Calculations on a nearest-neighbor C_{O}–Si_{Al} pair in α-alumina with DFT-r2SCAN (remark: C_O–Si_Al(+5) has rearranged away from the named sites; C_O–Si_Al(+5) may not be converged; the host may rearrange around C_O–Si_Al(+5)) yield a (5+/3+) transition level above the valence band of 0.56 eV. With r²SCAN with HSE06 band edges, we obtain for the C_{O} defect in BeSeO3·H2O [P2_12_12_1] (4a position with (x, y, z) = (0.21, 0.83, 0.88)) a (-/2-) double acceptor level above the valence band of 3.61 eV and a (-/2-) double acceptor level below the conduction band of 2.97 eV. With DD-RSH-CAM, we obtain for Te-site vanadium in Ba2 O6 Sr1 Te1 [R-3] (remark: further charges may be stable) a (+/-) transition level above the valence band of 3.02 eV, a (+/-) transition level below the conduction band of 3.97 eV, a (-/2-) double acceptor level above the valence band of 3.72 eV and a (-/2-) double acceptor level below the conduction band of 3.28 eV. Calculations on the As_{Si} defect in lanthanum disilicate [P1] (1a position with (x, y, z) = (0.46, 0.87, 0.05)) with r²SCAN with HSE06 band edges yield a (+/-) transition level above the valence band of 3.50 eV, a (+/-) transition level below the conduction band of 2.66 eV, a (-/3-) transition level above the valence band of 5.83 eV and a (-/3-) transition level below the conduction band of 0.33 eV. Calculations on C on O's site in amorphous HfO2 (mean over sites) with DFT-HSE06 (remark: this method failed its lab check; a learned potential made the glass) yield a (-/2-) double acceptor level above the valence band of 3.21 eV, a (-/2-) double acceptor level below the conduction band of 2.41 eV, a (2+/0) transition level above the valence band of 3.01 eV, a (2+/0) transition level below the conduction band of 2.61 eV, a (0/2-) transition level above the valence band of 3.33 eV and a (0/2-) transition level below the conduction band of 2.29 eV. With DD-RSH-CAM, we obtain for the H_{i} defect in Ag10 S11 Si3 [P-1] a (+/-) transition level above the valence band of 1.62 eV and a (+/-) transition level below the conduction band of 0.79 eV. With r²SCAN with HSE06 band edges, we obtain for Si vacancy in BaY2Si2O7F2 [P-1] (site 2i at 0.27 0.93 0.22) (remark: further charges may be stable) a (2-/4-) transition level above the valence band of 3.53 eV and a (2-/4-) transition level below the conduction band of 3.40 eV. With DFT-HSE06, we obtain for B vacancy in PKU-5 (Al4B6O15) (site 9b at 0.18 0.04 0.31) a (2+/+) double donor level above the valence band of 0.38 eV, a (2+/+) double donor level below the conduction band of 7.38 eV, a (+/0) donor level above the valence band of 2.13 eV, a (+/0) donor level below the conduction band of 5.63 eV, a (0/-) acceptor level above the valence band of 2.54 eV and a (0/-) acceptor level below the conduction band of 5.23 eV. Calculations on interstitial H in brannerite-type MgV2O6 [C2/m] with DD-RSH-CAM yield a (+/0) donor level above the valence band of 2.30 eV and a (+/0) donor level below the conduction band of 3.08 eV. Calculations on the C_{N} defect in α-triphosphorus pentanitride [C2/c] (Wyck. 8f, x/a = 0.14, y/b = 0.36, z/c = 0.9) with DFT-HSE06 yield a (0/-) acceptor level above the valence band of 1.49 eV and a (0/-) acceptor level below the conduction band of 3.57 eV. With DFT-HSE06, we obtain for the O_{i} defect in barium pentatitanate [P2_1/c] a (0/2-) transition level above the valence band of 2.70 eV and a (0/2-) transition level below the conduction band of 1.66 eV. With r²SCAN+rVV10 with HSE06 band edges, we obtain for Na on Hg's site in Ag2HgI4 [P-42m] (remark: further charges may be stable) a (0/-) acceptor level above the valence band of 0.05 eV and a (0/-) acceptor level below the conduction band of 1.98 eV. With DFT-HSE06, we obtain for a nearest-neighbor V_{O}–V_{O} pair in hexagonal lanthanum oxide a (0/-) acceptor level above the valence band of 4.83 eV and a (0/-) acceptor level below the conduction band of 0.48 eV. Calculations on the Si_{N} defect in hafnium(IV) nitride [C2/m] (4i site at (0.15, 0, 0.34)) with r²SCAN with HSE06 band edges (remark: further charges may be stable) yield a (3+/2+) triple donor level above the valence band of 1.78 eV, a (3+/2+) triple donor level below the conduction band of 0.10 eV, a (2+/+) double donor level above the valence band of 1.79 eV, a (2+/+) double donor level below the conduction band of 0.10 eV and a (+/0) donor level below the conduction band of 0.00 eV. Calculations on the Hg_{Ga} defect in Ag1 Ga1 Hg2 S4 [I-42m] with r²SCAN with HSE06 band edges yield a (+/-) transition level above the valence band of 0.36 eV and a (+/-) transition level below the conduction band of 0.83 eV. Calculations on the V_{O} defect in Cd1 Mg6 O8 Zn1 [P4/mmm] (Wyckoff position 2f (0, 0.5, 0)) with DFT-HSE06 (remark: further charges may be stable) yield a (2+/+) double donor level above the valence band of 0.62 eV, a (2+/+) double donor level below the conduction band of 2.34 eV, a (+/0) donor level above the valence band of 0.82 eV and a (+/0) donor level below the conduction band of 2.15 eV.